First-principles data

rhombohedral PbSn<sub>2</sub>I<sub>6</sub> (lead tin iodide) (R-3m) by r2SCAN+rVV10 => formation energy -0.59 eV per atom
cubic intermetallic Mg<sub>2</sub>RhPt (Fm-3m) by r2SCAN => formation energy -0.74 eV per atom
hexagonal NbWRuC (niobium tungsten ruthenium carbide) (P-6m2) by r2SCAN => resistivity from phonons at 300 K (in the basal plane) 36.05 μΩ cm, resistivity from phonons at 300 K (along c) 63.86 μΩ cm, electron-phonon coupling constant λ 0.889, electrons' mean free path at 300 K 2.590 nm
MoSI (F-43m) by r2SCAN => electrons per atom (filled shells, Mo 4d) 5.2, band centre from the valence band top (filled shells, Mo 4d) -2.59 eV, electrons per atom (filled shells, S 3p) 4.3, band centre from the valence band top (filled shells, S 3p) -3.80 eV, electrons per atom (filled shells, I 5p) 5.1, band centre from the valence band top (filled shells, I 5p) -3.18 eV